compound & symmetry & system & functional & remark & result \\
\hline
NiSrSi$_{2}$O$_{6}$ & No. 15 & T = 300 K & r2SCAN+U & - & phonon frequency below which 50% of the heat is carried 78 cm^-1; phonon frequency below which 90% of the heat is carried 304 cm^-1 \\
silver manganese iridium oxide (AgMnIrO$_{6}$) & No. 163 & - & r2SCAN meta-GGA & - & N_4d(E$_{F}$) of Ag in states/(eV·Ag atom) 0.48; N_3d(E$_{F}$) of Mn in states/(eV·Mn atom) 0.14; N_5d(E$_{F}$) of Ir in states/(eV·Ir atom) 0.53; N_2p(E$_{F}$) of O in states/(eV·O atom) 0.19 \\
NbCo$_{4}$Ga intermetallic & No. 216 & - & DFT (PBEsol) & without LO-TO splitting & maximum zone-center phonon frequency (no LO-TO splitting) 413 cm^-1 \\
zinc-blende SiGe & - & O$_{\mathrm{i}}$–Ga$_{\mathrm{Si}}$, chemically ordered alloy & r2SCAN meta-GGA & - & E$_{b}$ (Ga$_{\mathrm{Si}}^{-1}$ + O$_{\mathrm{i}}^{0}$ → (Ga$_{\mathrm{Si}}$–O$_{\mathrm{i}}$)$^{-1}$, energy cost of separating the pair) -0.01 eV \\
P-3m1 Nd2O2S(01-11) on I-42m Zr3GeO8(101) & - & - & r2SCAN+rVV10 & - & work of separation 1.29 J/m2; smallest cross-interface atomic separation 2.03 Å; interface dipole 0.0633 eV \\
NbS3-I & P-1 & Cl on S's site, site 2i at 0.04 0.13 0.84, in the growth that favours it most & r2SCAN+rVV10 with HSE06 band edges & - & defect formation energy at mid-gap 1.16 eV \\
zinc tantalum nitride (Zn$_{2}$TaN$_{3}$) & No. 36 & - & r2SCAN meta-GGA & signs depend on the cell's orientation & electronic contribution to the Pockels coefficient r$_{33}$ -2.27 pm/V; electronic contribution to the Pockels coefficient r$_{42}$ 0.87 pm/V; electronic contribution to the Pockels coefficient r$_{51}$ 0.94 pm/V; electronic contribution to the Pockels coefficient r$_{23}$ 0.89 pm/V; electronic contribution to the Pockels coefficient r$_{13}$ 0.92 pm/V \\
Rh (100) on LaN (100) & - & - & r2SCAN+rVV10 & - & smallest cross-interface atomic separation 2.14 Å; interface dipole 2.50 eV \\
ScCrIr$_{4}$Ga$_{2}$ intermetallic & No. 123 & - & r2SCAN meta-GGA & - & d$_{NN}$(Cr–Ir) 2.60 Å; d$_{NN}$(Ir–Ga) 2.60 Å; d$_{NN}$(Sc–Ir) 2.73 Å \\
beta-V$_{2}$O$_{5}$ & - & O$_{\mathrm{i}}$ defect, in equilibrium with the host's decomposition products & r2SCAN+rVV10 with HSE06 band edges & - & defect formation energy at mid-gap 1.53 eV \\
Ni$_{2}$PtPdZr$_{4}$Si$_{4}$ & No. 6 & - & HSE03 & - & calculated energy gap 0.83 eV \\
Lu0.375Bi0.625VO4 & I41/amd & random alloy & r2SCAN meta-GGA & - & E$_{f}$ -2.53 eV atom⁻¹ \\
tetragonal YOF & - & V$_{\mathrm{Y}}^{0}$ defect, Y-rich growth conditions & r2SCAN meta-GGA & - & unrelaxed defect formation energy 15.72 eV; change in total magnetic moment 1 μB \\
HgAg$_{2}$SeCl$_{2}$ & No. 36 & - & r2SCAN+rVV10 & - & n-type DOS effective mass 0.33 m_e; N$_{c}$ at 300 K 4.8e+18 per cm³; energy separation between the two lowest conduction bands 0.48 eV; effective mass (holes) 2.8 m_e; hole density-of-states effective mass 4.7 m_e; 300 K effective density of valence-band states N$_{V}$ 2.6e+20 per cm³ \\
potassium bismuth ruthenium oxide (K$_{2}$BiRuO$_{6}$) & No. 225 & - & MACE-MPA-0 (machine-learned potential) & - & bulk elastic modulus 81 GPa \\
C$_{20}$H$_{16}$N$_{4}$O$_{4}$ & No. 2 & - & HSE06 hybrid DFT & - & calculated energy gap 2.96 eV \\
TaF4 & I4/mmm & -1% biaxial strain in the (001) plane & HSE06+D3(BJ) & - & lowest Γ-point phonon frequency excluding acoustic modes (imaginary reported as negative) 93.32 cm^-1 \\
La$_{2}$Ca$_{2}$Sb$_{2}$N & No. 139 & - & r2SCAN+rVV10 & - & ρλ along the worst axis 59.2 ×10⁻¹⁶ Ω m² \\
Al$_{4}$CdAs$_{4}$Te & No. 160 & - & DFT (PBEsol) & - & lowest Γ-point phonon frequency excluding acoustic modes (imaginary reported as negative) 27.47 cm^-1 \\
layered Na$_{2}$FePO$_{4}$F & - & - & r2SCAN+U & - & energy above the ground-state hull 0.0 meV per atom; mass density 3.39 g cm⁻³ \\
Ag$_{6}$SiO$_{8}$S & No. 141 & - & HSE06 hybrid DFT & - & calculated direct gap E$_{g}$^dir 0.91 eV \\
strontium zinc sulfide (SrZnS$_{2}$) & No. 62 & - & r2SCAN meta-GGA & - & E$_{f}$ -1.64 eV atom⁻¹ \\
silver gallium chromium oxide (AgGaCr$_{2}$O$_{8}$) & No. 147 & - & r2SCAN shifted to the HSE06 gap & - & ordinary refractive index at 589 nm 2.32; index of refraction for c-polarized light (589 nm) 2.25 \\
stannite SnCu$_{2}$BeSe$_{4}$ & - & - & r2SCAN meta-GGA & - & mass density 5.503 g cm⁻³; mean nearest-neighbour distance 2.341 Å; a 5.525 Å; lattice parameter c 11.28 Å; mean Sn-site bond distance (CN = 4) 2.591 Å \\